DFT results

| Crystal | Symmetry | Method | Result |
|---|---|---|---|
| BaCoGe2 | Cmcm | r2SCAN | unit-cell volume 359.0 Å³; number of atoms in the cell 16 |
| ScYAlN3 | P3m1 | LDA | conventional cell volume (Z = 1) 65.73 Å³; volume per atom 10.95 Å³ |
| La3BiSe3 | C2/m | r2SCAN | cell volume V (Z = 4) 1033 Å³; volume per atom 36.88 Å³ |
| Ti3Cd | P6_3/mmc | PBEsol | volume of the conventional unit cell 137.8 Å³; number of atoms in the cell 8 |
| Co3NiIr4As24 | R-3 | r2SCAN | unit cell volume (hexagonal axes) 1773 Å³; number of atoms in the cell 96; volume per atom 18.47 Å³ |
| FeNi2O3 | P-3m1 | PBE | unit cell volume 58.09 Å³; number of formula units Z 1 |
| Ag3Cu2NiSn2 | Pmm2 | PBEsol | conventional cell volume 126.6 Å³; number of atoms in the cell 8; volume per atom 15.83 Å³ |
| PdTiF6 | R-3 | r2SCAN | unit cell volume (hexagonal axes, Z = 3) 325.0 Å³; volume per atom 13.54 Å³ |